Zn3MnF8 (space group Cm) by r²SCAN+U → B/G 4.48, compressional wave velocity 4.75 km s⁻¹, sound velocity vT (shear mode) 1.97 km s⁻¹, average sound speed v_avg 2.23 km s⁻¹, θD 277 K, minimum lattice thermal conductivity κ_min 0.84 W/(m·K)
TlPt2S3 (space group P-3m1), at 300 K by r2SCAN → κL 2.2 W/(m·K), isotopically pure lattice thermal conductivity 2.2 W/(m·K), polycrystalline lattice thermal conductivity (100 nm grain size) 1.7 W/(m·K), thermal diffusivity due to phonons 1.3 mm²/s, constant-volume heat capacity 1.68 MJ/(m³ K), heat-capacity-weighted anharmonic linewidth (% of frequency) 1.6
Sn(100)/IrO2(100) (rutile type) stack by r²SCAN+rVV10 → separation between the metal and substrate slabs 1.56 angstrom
Mn3Fe3PdNi (space group Cmme) by PBEsol → enthalpy of formation 0.14 eV per atom